Simulation summary

r2SCAN meta-GGA predicts that Co₃Zn₄ (space group I4/mmm) has an imaginary part of the interband dielectric function at 3 eV of 12 and an imaginary part of the interband dielectric function at 5 eV of 9.2.

r2SCAN+rVV10 predicts that ordered Ba₀.₂₅Sr₀.₇₅Cu (space group P3m1) has an imaginary part of the interband dielectric function at 0.5 eV of 74, an imaginary part of the interband dielectric function at 0.75 eV of 40, an imaginary part of the interband dielectric function at 1 eV of 23, an imaginary part of the interband dielectric function at 1.25 eV of 18, an imaginary part of the interband dielectric function at 1.5 eV of 17 and an imaginary part of the interband dielectric function at 2 eV of 6.6.

r2SCAN meta-GGA gives BaAg₂In₆ (space group P4/mmm) an imaginary part of the interband dielectric function at 3 eV of 9.6 and an imaginary part of the interband dielectric function at 5 eV of 1.8.

r2SCAN+rVV10 predicts that TaWSe₄ (space group P6̄m2) has an imaginary part of the interband dielectric function at 3 eV of 13 and an imaginary part of the interband dielectric function at 5 eV of 12.

r2SCAN meta-GGA gives ScHfRu₂ (space group P4/mmm) an imaginary part of the interband dielectric function at 0.5 eV of 26, an imaginary part of the interband dielectric function at 0.75 eV of 13, an imaginary part of the interband dielectric function at 1 eV of 4.1, an imaginary part of the interband dielectric function at 1.25 eV of 4.3, an imaginary part of the interband dielectric function at 1.5 eV of 12 and an imaginary part of the interband dielectric function at 2 eV of 19.

r2SCAN meta-GGA predicts that Ca₂Pd₆B (space group P4/mmm) has an imaginary part of the interband dielectric function at 3 eV of 9.7 and an imaginary part of the interband dielectric function at 5 eV of 5.2.

r2SCAN+rVV10 predicts that K₆InS₄ (space group P6₃mc) has an imaginary part of the interband dielectric function at 3 eV of 0.48 and an imaginary part of the interband dielectric function at 5 eV of 1.6.

r2SCAN meta-GGA predicts that ZnNb₆S₈ (space group P3̄) has an imaginary part of the interband dielectric function at 0.5 eV of 6.4, an imaginary part of the interband dielectric function at 0.75 eV of 6.8, an imaginary part of the interband dielectric function at 1 eV of 5.6, an imaginary part of the interband dielectric function at 1.25 eV of 14, an imaginary part of the interband dielectric function at 1.5 eV of 20 and an imaginary part of the interband dielectric function at 2 eV of 12.

r2SCAN meta-GGA gives Ta₅Mo₄ (space group P3̄m1) an imaginary part of the interband dielectric function at 0.5 eV of 88, an imaginary part of the interband dielectric function at 0.75 eV of 39, an imaginary part of the interband dielectric function at 1 eV of 26, an imaginary part of the interband dielectric function at 1.25 eV of 25, an imaginary part of the interband dielectric function at 1.5 eV of 23 and an imaginary part of the interband dielectric function at 2 eV of 22.

r2SCAN meta-GGA gives Ni₄Al₃Si (space group P4/mmm) an imaginary part of the interband dielectric function at 0.5 eV of 35, an imaginary part of the interband dielectric function at 0.75 eV of 12, an imaginary part of the interband dielectric function at 1 eV of 6.4, an imaginary part of the interband dielectric function at 1.25 eV of 4.8, an imaginary part of the interband dielectric function at 1.5 eV of 5.9 and an imaginary part of the interband dielectric function at 2 eV of 9.9.

r2SCAN+rVV10 gives Ca₃In₅Br₁₂ (space group P6̄2m) an imaginary part of the interband dielectric function at 3 eV of 0.96 and an imaginary part of the interband dielectric function at 5 eV of 4.3.

r2SCAN meta-GGA gives V2Ru2Ge (space group R-3m) an imaginary part of the interband dielectric function at 3 eV of 31 and an imaginary part of the interband dielectric function at 5 eV of 13.

r2SCAN meta-GGA predicts that MgNi₄B (space group P6/mmm) has an imaginary part of the interband dielectric function at 3 eV of 9.6 and an imaginary part of the interband dielectric function at 5 eV of 6.1.

r2SCAN meta-GGA predicts that NiPd₂Zn₅ (space group I4/mmm) has an imaginary part of the interband dielectric function at 0.5 eV of 48, an imaginary part of the interband dielectric function at 0.75 eV of 29, an imaginary part of the interband dielectric function at 1 eV of 17, an imaginary part of the interband dielectric function at 1.25 eV of 12, an imaginary part of the interband dielectric function at 1.5 eV of 11 and an imaginary part of the interband dielectric function at 2 eV of 11.

r2SCAN meta-GGA predicts that W2MoCoB3 (space group Cmcm) has an imaginary part of the interband dielectric function at 3 eV of 16 and an imaginary part of the interband dielectric function at 5 eV of 14.

r2SCAN meta-GGA predicts that YZr₅ (space group Amm2) has an imaginary part of the interband dielectric function at 3 eV of 15 and an imaginary part of the interband dielectric function at 5 eV of 6.8.

r2SCAN meta-GGA gives Zr₃GeB (space group Cmcm) an imaginary part of the interband dielectric function at 0.5 eV of 42, an imaginary part of the interband dielectric function at 0.75 eV of 31, an imaginary part of the interband dielectric function at 1 eV of 24, an imaginary part of the interband dielectric function at 1.25 eV of 23, an imaginary part of the interband dielectric function at 1.5 eV of 21 and an imaginary part of the interband dielectric function at 2 eV of 15.

r2SCAN+rVV10 predicts that AsTeSe₃ (space group P2₁/m) has an imaginary part of the interband dielectric function at 0.5 eV of 19, an imaginary part of the interband dielectric function at 0.75 eV of 18, an imaginary part of the interband dielectric function at 1 eV of 22, an imaginary part of the interband dielectric function at 1.25 eV of 19, an imaginary part of the interband dielectric function at 1.5 eV of 17 and an imaginary part of the interband dielectric function at 2 eV of 24.

r2SCAN meta-GGA predicts that YIr₂Al₂ (space group I4/mmm) has an imaginary part of the interband dielectric function at 0.5 eV of 45, an imaginary part of the interband dielectric function at 0.75 eV of 34, an imaginary part of the interband dielectric function at 1 eV of 32, an imaginary part of the interband dielectric function at 1.25 eV of 28, an imaginary part of the interband dielectric function at 1.5 eV of 24 and an imaginary part of the interband dielectric function at 2 eV of 19.

r2SCAN+rVV10 predicts that YAuTe2 (space group Amm2) has an imaginary part of the interband dielectric function at 0.5 eV of 0.77, an imaginary part of the interband dielectric function at 0.75 eV of 5.9, an imaginary part of the interband dielectric function at 1 eV of 4.3, an imaginary part of the interband dielectric function at 1.25 eV of 4.8, an imaginary part of the interband dielectric function at 1.5 eV of 8.7 and an imaginary part of the interband dielectric function at 2 eV of 10.

r2SCAN meta-GGA predicts that Rh₄ZnAl₃ (space group I4/mmm) has an imaginary part of the interband dielectric function at 3 eV of 13 and an imaginary part of the interband dielectric function at 5 eV of 4.3.

r2SCAN meta-GGA gives SrAu3Sn3 (space group Pmmn) an imaginary part of the interband dielectric function at 0.5 eV of 83, an imaginary part of the interband dielectric function at 0.75 eV of 57, an imaginary part of the interband dielectric function at 1 eV of 48, an imaginary part of the interband dielectric function at 1.25 eV of 40, an imaginary part of the interband dielectric function at 1.5 eV of 36 and an imaginary part of the interband dielectric function at 2 eV of 24.

r2SCAN meta-GGA predicts that Sc5PSe5 (space group C2/m) has an imaginary part of the interband dielectric function at 0.5 eV of 2.2, an imaginary part of the interband dielectric function at 0.75 eV of 7.8, an imaginary part of the interband dielectric function at 1 eV of 8.7, an imaginary part of the interband dielectric function at 1.25 eV of 3.8, an imaginary part of the interband dielectric function at 1.5 eV of 2.3 and an imaginary part of the interband dielectric function at 2 eV of 2.3.

r2SCAN meta-GGA predicts that ZrNb₃V₈ (space group P3m1) has an imaginary part of the interband dielectric function at 3 eV of 20 and an imaginary part of the interband dielectric function at 5 eV of 12.

r2SCAN meta-GGA predicts that Mg₃AgAl₃Ge₂ (space group P6̄2m) has an imaginary part of the interband dielectric function at 3 eV of 28 and an imaginary part of the interband dielectric function at 5 eV of 5.4.

r2SCAN meta-GGA gives LaRuIrGe₂ (space group I4̄m2) an imaginary part of the interband dielectric function at 3 eV of 11 and an imaginary part of the interband dielectric function at 5 eV of 10.

r2SCAN meta-GGA gives BaMgIr (space group P4/nmm) an imaginary part of the interband dielectric function at 3 eV of 12 and an imaginary part of the interband dielectric function at 5 eV of 3.2.

r2SCAN meta-GGA gives Ta2MoCo (space group P4/mmm) an imaginary part of the interband dielectric function at 0.5 eV of 64, an imaginary part of the interband dielectric function at 0.75 eV of 26, an imaginary part of the interband dielectric function at 1 eV of 20, an imaginary part of the interband dielectric function at 1.25 eV of 23, an imaginary part of the interband dielectric function at 1.5 eV of 28 and an imaginary part of the interband dielectric function at 2 eV of 30.

r2SCAN meta-GGA predicts that Ca₃Pd₇Ge₄ (space group C2/m) has an imaginary part of the interband dielectric function at 0.5 eV of 89, an imaginary part of the interband dielectric function at 0.75 eV of 54, an imaginary part of the interband dielectric function at 1 eV of 35, an imaginary part of the interband dielectric function at 1.25 eV of 28, an imaginary part of the interband dielectric function at 1.5 eV of 23 and an imaginary part of the interband dielectric function at 2 eV of 15.

r2SCAN meta-GGA predicts that La₆Zn₅Si (space group Cmmm) has an imaginary part of the interband dielectric function at 0.5 eV of 67, an imaginary part of the interband dielectric function at 0.75 eV of 35, an imaginary part of the interband dielectric function at 1 eV of 39, an imaginary part of the interband dielectric function at 1.25 eV of 38, an imaginary part of the interband dielectric function at 1.5 eV of 30 and an imaginary part of the interband dielectric function at 2 eV of 21.

r2SCAN meta-GGA gives ScMgIr (space group I4mm) an imaginary part of the interband dielectric function at 0.5 eV of 47, an imaginary part of the interband dielectric function at 0.75 eV of 69, an imaginary part of the interband dielectric function at 1 eV of 58, an imaginary part of the interband dielectric function at 1.25 eV of 37, an imaginary part of the interband dielectric function at 1.5 eV of 24 and an imaginary part of the interband dielectric function at 2 eV of 13.

r2SCAN meta-GGA gives TaPd₄Pt₄ (space group I4/mmm) an imaginary part of the interband dielectric function at 0.5 eV of 82, an imaginary part of the interband dielectric function at 0.75 eV of 52, an imaginary part of the interband dielectric function at 1 eV of 38, an imaginary part of the interband dielectric function at 1.25 eV of 37, an imaginary part of the interband dielectric function at 1.5 eV of 37 and an imaginary part of the interband dielectric function at 2 eV of 27.